Simulation summary

At the r2SCAN with HSE06 band edges level, Sc on Cu's site in Cu2ScGaO4 in P-3m1 (in the growth that favours it most) (remark: further charges may be stable) shows a formation energy with the Fermi level at midgap of 4.39 eV. According to r2SCAN+rVV10, a-Hf$_{0.51}$Ti$_{0.35}$Zr$_{0.14}$O$_2$ (remark: a learned potential made the glass) has a κ$_{min}$ (Cahill-Pohl, 300 K) of 1.0 W/m-K, a Cahill–Pohl κ$_{min}$ in the high-temperature limit of 1.1 W/m-K, a longitudinal elastic wave speed of 5.25 km/s and a transverse elastic wave velocity of 2.69 km/s.